At the revPBE level, α-sodium metathioantimonite shows a formation energy of -0.7 eV/atom.
According to r²SCAN, Ba4Sn3O10 (I4/mmm) (no spin) has a calculated band gap of 2.2 eV.
At the r²SCAN level, Sr5Ag2Ga (No. 140) shows a volume of 35 Å³/atom.
At the r²SCAN level, CaNp(PO4)2 (C2) shows a site moments (Np) of 2.66 μB.
According to r²SCAN, Fe2PtAu (No. 47) has a states at the Fermi level per eV per atom of its element (Fe 3d) of 0.61, a states at the Fermi level per eV per atom of its element (Pt 5d) of 0.17 and a states at the Fermi level per eV per atom of its element (Au 5d) of 0.12.
At the r²SCAN level, Ta3VS6 (No. 182) shows a sizes of spin moments (with spin-orbit coupling, V) of 1.85 μB.
According to mTASK, ZrSe (No. 109) has an onset of strong absorption (10 per μm) of 0.842 eV, a reflectance at 589 nm of 45.45 %, a refractive index at 589 nm of 3.250, a refractive index at 193 nm of 2.348 and an extinction coefficient at 193 nm of 1.691.
According to r²SCAN, CeRhPbH2 (No. 194) has an electrons per atom (filled shells, Ce 5d) of 1.9, a band centre from the Fermi level (filled shells, Ce 5d) of -2.94 eV, an electrons per atom (filled shells, Ce 4f) of 1.2, a band centre from the Fermi level (filled shells, Ce 4f) of -0.48 eV, an electrons per atom (filled shells, Rh 4d) of 8.4 and a band centre from the Fermi level (filled shells, Rh 4d) of -2.60 eV.